C3O6N8 (P2_12_12, #18), (110) slab by r²SCAN+rVV10 -> surface energy σ 0.16 J/m^2
Mn3CaSiGe3O12 (R-3, #148) by LDA+U (remark: not the ground state) -> hole effective mass m_h* harmonically averaged over directions 5.129 m_e, maximum local spin moment 4.635 Bohr magnetons
NiRu2 (I4/mmm, #139) by HSE06 -> elastic modulus C13 217.9 GPa, elastic modulus C33 347.7 GPa, elastic modulus C44 187.8 GPa, Poisson's ratio (Hill) 0.285, speed of sound (longitudinal, polycrystalline) 6.312 km/s, v_t (polycrystal) 3.460 km/s
PtKRbF6 (P312, #149) by PBEsol -> lowest zone-center optical phonon frequency (negative if imaginary) -27.81 1/cm, average ε_∞ 2.055, long-wavelength index of refraction (isotropic average) 1.434, optical anisotropy Δn (n_e − n_o) -0.030
amorphous SiTe (atomic ratio Si:Te = 49:51) by r²SCAN with HSE06's shift (remark: a learned potential made the glass) -> refractive index at a wavelength of 1550 nm 3.160
PdRhNiZr (Pmmm, #47) by r2SCAN -> unscreened free-carrier plasma energy ħω_p 4.27 eV, minimum unscreened ħω_p over polarizations 4.01 eV, position of the lowest plasmon resonance 9.24 eV, solar absorptivity of the opaque material 44 %, daylight transmission at 10 nm thickness 9 %, bandwidth of hyperbolic dispersion 0.00 eV
Mg4RbPAs2 (P4/mmm, #123) by HSE06 -> calculated energy gap 1.91 eV
IrLa2S5 (Pbam, #55) by r2SCAN -> bulk elastic modulus 82 GPa
PbBrCl (Pnma) by HSE06 -> calculated direct band gap 4.55 eV, calculated band-gap energy (incl. SOC) 3.70 eV, calculated min. direct gap (incl. SOC) 3.91 eV
AgKCO3 (Ibca, #73) by r2SCAN (remark: without LO-TO splitting) -> highest Γ-point phonon frequency 1554 1/cm
Sn2VO6B (P2_1/c, #14) by r²SCAN+rVV10 -> mass density 5.53 g/cm³, ΔE vs. competing phases 75 meV atom⁻¹, E_coh per atom 5.67 eV per atom, electronic DOS g(E_F) 0.16 per eV per atom
RuNi4Sc5 (P4/mmm, #123) by r2SCAN -> G 52.7 GPa, modulus of elasticity 138 GPa, negative ratio of transverse to axial strain 0.31, mass density 5.91 g/cm³, hydrostatic bulk modulus 122 GPa, Ranganathan–Ostoja-Starzewski anisotropy index 0.05
Ti6Bi2N (P-3m1) by r2SCAN -> formation energy per atom -0.59 eV per atom
Ga3O4 (C2/m, #12) by r2SCAN -> mass density 5.68 g/cm³, ΔE vs. competing phases 35 meV atom⁻¹, E_coh per atom 4.80 eV per atom
SnHgAg2Te2Se2 (C2, #5), conduction electrons by HSE06+SOC -> thermoelectric power (TEP) at 600 K with doping of 1e+18 per cubic centimetre -231 uV/K, thermoelectric power (TEP) at 600 K with doping of 1e+19 per cubic centimetre -107 uV/K, thermoelectric power (TEP) at 600 K with doping of 1e+20 per cubic centimetre -79 uV/K
Cs2TeCl2Br4 (I4/mmm) by r2SCAN -> hole effective mass m_h* harmonically averaged over directions 1.448 m_e, VRH shear modulus G 6.59 GPa, E_VRH 16.63 GPa, Poisson's ratio (Hill) 0.261, speed of sound (longitudinal, polycrystalline) 2.255 km/s
orthorhombic SnCa2 by r2SCAN -> electron mass parallel to the b-axis 0.14 m_e, electron effective mass m_e* along the c direction 0.62 m_e, conduction-band effective mass along a 0.66 m_e
AlCa3Sb3 (Pnma, #62), evaluated at temperature T = 600 K by r²SCAN+rVV10 -> v_median of heat carriers along the axis of smallest κ 1.7 km/s, median lifetime of heat-carrying phonons along the direction of lowest thermal conductivity 7.5 ps
InGa2BPN3 (Cm) by optB86b-vdW -> calculated energy gap 0.00 eV
Al2Ir2Os2ZrHf (P-4m2, #115) by r2SCAN -> formation energy per atom -0.86 eV per atom
In2Cu4MnSc (P4/mmm, #123) by r2SCAN -> Drude plasma frequency 4.76 eV, Fermi velocity v_F (rms) 6.35 ×10⁵ m/s, product of resistivity and mean free path 14.9 ×10⁻¹⁶ Ω m², minimum unscreened plasma frequency 4.36 eV, largest principal plasma frequency 4.95 eV, resistivity–mean free path product along the best axis 14.1 ×10⁻¹⁶ Ω m²
Ir5ZnAl4 (P4/mmm), (110) surface, 8.4 Å film by rev-vdW-DF2 -> electronic density of states near the Fermi level (within about 0.2 eV) 0.516 states/eV per atom
Ru2CuBa3O9 (P2_1/m, #11) by r2SCAN -> 46 component of the elastic stiffness tensor in Voigt notation 7.0 GPa
PuTiCl6 (C2/m) by r²SCAN+U+rVV10 -> Pu spin moment magnitude (with SOC) 4.56 Bohr magnetons, Ti spin moment magnitude (with SOC) 0.84 Bohr magnetons, total spin magnetic moment with spin-orbit coupling 5.86 μB per formula unit